We ran r2SCAN, for the best-conducting or the mean polarisation on MgCd3 (Pm-3m) and found that its lowest plasmon energy (best-conducting or mean polarization) is 8.53 eV. We ran r2SCAN, for the best-conducting or the mean polarisation on HfTiZnN (P63mc) (remark: above a zero of ε1 at 0.69 eV that is too damped to count) and found that its lowest plasmon energy (best-conducting or mean polarization) is 6.78 eV. We ran r2SCAN, for the best-conducting or the mean polarisation on ScHfN2 (I41/amd) and found that its lowest plasmon energy (best-conducting or mean polarization) is 2.52 eV. When NbSe4 (P4/mcc) is calculated with r2SCAN, for the best-conducting or the mean polarisation, the lowest plasmon energy (best-conducting or mean polarization) is 1.17 eV.